Simulation summary

[r2SCAN with HSE06 band edges] tetragonal BeCu₂S₄Si (No. 121), Cu_Be, in the growth that favours it most (remark: further charges may be stable): formation energy at the VBM for charge state -1 = 0.83 eV, formation energy at the VBM for charge state -2 = 3.75 eV
[r2SCAN with HSE06 band edges] Lu5GaS9 (P-1), Si on Ga's site, in the growth that favours it most: formation energy at the VBM for charge state +1 = -1.40 eV, formation energy at the VBM for charge state 0 = 1.31 eV, formation energy at the VBM for charge state -1 = 4.34 eV
[r2SCAN with HSE06 band edges] Ga7AlAs8 (F-43m), Sm on Ga's site, site 4a at 0 0 0, in the growth that favours it most: formation energy at the VBM for charge state +2 = 3.22 eV, formation energy at the VBM for charge state 0 = 2.61 eV
[r2SCAN with HSE06 band edges] monoclinic ScSe₂ (No. 12), Cl_Se, site 4i at 0.19 0 0.72, in the growth that favours it most: formation energy at the VBM for charge state +1 = 0.40 eV, formation energy at the VBM for charge state 0 = 1.27 eV
[r2SCAN with HSE06 band edges] La2O2(SO4) (C2/c), interstitial O, in the growth that favours it most: formation energy at the VBM for charge state +1 = 1.00 eV, formation energy at the VBM for charge state 0 = 2.01 eV, formation energy at the VBM for charge state -1 = 5.24 eV, formation energy at the VBM for charge state -2 = 8.58 eV
[r2SCAN with HSE06 band edges] monoclinic AgAsO₅Sn (No. 15), Vac_As, in equilibrium with the phases into which the crystal would decompose (remark: further charges may be stable): formation energy at the VBM for charge state +1 = 6.37 eV, formation energy at the VBM for charge state 0 = 6.77 eV, formation energy at the VBM for charge state -1 = 7.79 eV, formation energy at the VBM for charge state -2 = 8.70 eV, formation energy at the VBM for charge state -3 = 11.00 eV, formation energy at the VBM for charge state -4 = 13.89 eV
[r2SCAN with HSE06 band edges] tetragonal Mg₂N₂Zn (No. 139), Hᵢ, in the growth that favours it most: formation energy at the VBM for charge state +1 = -0.11 eV, formation energy at the VBM for charge state -1 = 1.91 eV
[r2SCAN with HSE06 band edges] monoclinic Ho₃S₆Tb (No. 11), Vac_Tb, in the growth that favours it most (remark: further charges may be stable): formation energy at the VBM for charge state +1 = 1.71 eV, formation energy at the VBM for charge state 0 = 2.94 eV, formation energy at the VBM for charge state -1 = 3.05 eV, formation energy at the VBM for charge state -3 = 4.95 eV
[r2SCAN with HSE06 band edges] tetragonal Ba₇O₂₄SrTi₈ (No. 107), Vac_Ti, site 8c at 0.25 0.25 0.88, in the growth that favours it most (remark: By its imaginary polar vibration the perfect crystal would distort at 0 K, and these numbers are for the undistorted form): formation energy at the VBM for charge state +2 = 3.32 eV, formation energy at the VBM for charge state +1 = 3.62 eV, formation energy at the VBM for charge state -1 = 5.58 eV, formation energy at the VBM for charge state -2 = 7.35 eV, formation energy at the VBM for charge state -4 = 8.39 eV
[r2SCAN with HSE06 band edges] GaAlN2 (Pmc21), Mg on Al's site, in the growth that favours it most (remark: further charges may be stable): formation energy at the VBM for charge state 0 = 2.22 eV, formation energy at the VBM for charge state -1 = 2.98 eV
[r2SCAN with HSE06 band edges] cubic Cu₃N (No. 221), O_N, in equilibrium with the phases into which the crystal would decompose: formation energy at the VBM for charge state 0 = 0.99 eV
[r2SCAN+rVV10 with HSE06 band edges] Cs2LiScCl6 (R-3m), Mg on Sc's site, site 3a at 0 0 0, in the growth that favours it most (remark: further charges may be stable): formation energy at the VBM for charge state +1 = 1.28 eV, formation energy at the VBM for charge state 0 = 0.89 eV, formation energy at the VBM for charge state -1 = 2.51 eV
[r2SCAN+rVV10 with HSE06 band edges] trigonal Mg₂Na₁₄Te₉ (No. 147), N_Te, site 6g at 0.05 0.69 0.66, in the growth that favours it most: formation energy at the VBM for charge state +3 = 3.56 eV, formation energy at the VBM for charge state +2 = 3.04 eV, formation energy at the VBM for charge state +1 = 3.59 eV, formation energy at the VBM for charge state 0 = 4.32 eV, formation energy at the VBM for charge state -1 = 5.88 eV
[r2SCAN with HSE06 band edges] Zn2AlO2N (Cmc21), Li on Zn's site, in equilibrium with the phases into which the crystal would decompose (remark: further charges may be stable): formation energy at the VBM for charge state 0 = 1.91 eV, formation energy at the VBM for charge state -1 = 3.56 eV
[r2SCAN+rVV10 with HSE06 band edges] rhombohedral AlCdSbTe (No. 160), O_Sb, in the growth that favours it most: formation energy at the VBM for charge state +1 = 2.74 eV, formation energy at the VBM for charge state 0 = 3.81 eV, formation energy at the VBM for charge state -1 = 4.05 eV, formation energy at the VBM for charge state -2 = 5.92 eV, formation energy at the VBM for charge state -3 = 7.75 eV
[r2SCAN with HSE06 band edges] tetragonal Al₃CuP₂Se₂ (No. 115), Se_P, in the growth that favours it most: formation energy at the VBM for charge state +1 = -0.30 eV, formation energy at the VBM for charge state 0 = 1.53 eV, formation energy at the VBM for charge state -1 = 3.48 eV
[r2SCAN+rVV10 with HSE06 band edges] SnSiSe3 (P21/c), Sb on Sn's site, in the growth that favours it most (remark: further charges may be stable): formation energy at the VBM for charge state +1 = -0.48 eV, formation energy at the VBM for charge state 0 = 0.90 eV, formation energy at the VBM for charge state -1 = 2.27 eV
[r2SCAN with HSE06 band edges] rhombohedral MoO₁₂Sc₆ (No. 148), N_O, site 18f at 0.03 0.18 0.88, in the growth that favours it most (remark: further charges may be stable): formation energy at the VBM for charge state +3 = -1.99 eV, formation energy at the VBM for charge state +2 = -0.14 eV, formation energy at the VBM for charge state +1 = 1.69 eV, formation energy at the VBM for charge state 0 = 3.71 eV, formation energy at the VBM for charge state -1 = 4.87 eV
[r2SCAN with HSE06 band edges] Mg3ZnO4 (P-43m), N on O's site, in the growth that favours it most: formation energy at the VBM for charge state +2 = 1.67 eV, formation energy at the VBM for charge state 0 = 3.29 eV, formation energy at the VBM for charge state -1 = 6.16 eV
[r2SCAN with HSE06 band edges] SrZn2(AsO4)2 (P21/c), N on O's site, site 4e at 0.28 0.63 0.0, in the growth that favours it most: formation energy at the VBM for charge state +1 = 2.39 eV, formation energy at the VBM for charge state 0 = 3.62 eV, formation energy at the VBM for charge state -1 = 6.54 eV
[r2SCAN+rVV10 with HSE06 band edges] TlDySe2 (R-3m), F on Se's site, in the growth that favours it most: formation energy at the VBM for charge state +1 = 0.69 eV, formation energy at the VBM for charge state 0 = 1.96 eV, formation energy at the VBM for charge state -1 = 3.50 eV
[r2SCAN+rVV10 with HSE06 band edges] C9H5N3 (P21/c), S on N's site, site 4e at 0.38 0.67 0.72, in equilibrium with the phases into which the crystal would decompose: formation energy at the VBM for charge state 0 = 1.20 eV, formation energy at the VBM for charge state -1 = 4.23 eV
[r2SCAN with HSE06 band edges] tetragonal O₄SiZn₂ (No. 122), Vac_Si, in the growth that favours it most: formation energy at the VBM for charge state -2 = 12.20 eV, formation energy at the VBM for charge state -3 = 15.84 eV, formation energy at the VBM for charge state -4 = 19.99 eV
[r2SCAN with HSE06 band edges] KAgO (I4/mmm), Ag vacancy, in the growth that favours it most: formation energy at the VBM for charge state +1 = 1.10 eV, formation energy at the VBM for charge state 0 = 1.31 eV, formation energy at the VBM for charge state -1 = 2.70 eV
[r2SCAN+rVV10 with HSE06 band edges] CsAgO (I4/mmm), Cs vacancy, in the growth that favours it most (remark: further charges may be stable): formation energy at the VBM for charge state 0 = 2.20 eV, formation energy at the VBM for charge state -1 = 2.83 eV
[r2SCAN+rVV10 with HSE06 band edges] cubic Cl₆Cs₂Ge (No. 225), Csᵢ, in the growth that favours it most (remark: further charges may be stable): formation energy at the VBM for charge state +1 = -0.75 eV
[r2SCAN+rVV10 with HSE06 band edges] orthorhombic Ag₂CdSe₂SnTe₂ (No. 42), Vac_Se, in the growth that favours it most (remark: further charges may be stable): formation energy at the VBM for charge state 0 = 1.58 eV
[r2SCAN with HSE06 band edges] monoclinic As₈HfO₁₈ (No. 15), Vac_O, site 8f at 0.05 0.46 0.15, in the growth that favours it most (remark: further charges may be stable; From another starting structure this defect rearranged the whole cell, so a lower form exists, its energies are upper limits, and its levels may be wrong): formation energy at the VBM for charge state +2 = -1.65 eV, formation energy at the VBM for charge state +1 = -0.24 eV, formation energy at the VBM for charge state 0 = 0.77 eV
[r2SCAN+rVV10 with HSE06 band edges] monoclinic FO₃PSn (No. 14), Hᵢ, in the growth that favours it most: formation energy at the VBM for charge state +1 = -0.30 eV, formation energy at the VBM for charge state -1 = 3.70 eV
[r2SCAN with HSE06 band edges] orthorhombic perovskite CoO₃Y, F_O, site 8d at 0.2 0.55 0.69, in equilibrium with the phases into which the crystal would decompose: formation energy at the VBM for charge state +1 = -0.74 eV
[r2SCAN with HSE06 band edges] alumotantite (AlO₄Ta), Cl_O, site 8d at 0.23 0.19 0.08, in the growth that favours it most (remark: further charges may be stable): formation energy at the VBM for charge state +1 = -1.15 eV, formation energy at the VBM for charge state 0 = 3.27 eV
[r2SCAN+rVV10 with HSE06 band edges] triclinic FS₂SbSr (No. 2), Cl_S, site 2i at 0.22 0.96 0.19, in the growth that favours it most (remark: further charges may be stable): formation energy at the VBM for charge state +1 = -0.92 eV, formation energy at the VBM for charge state -1 = 2.92 eV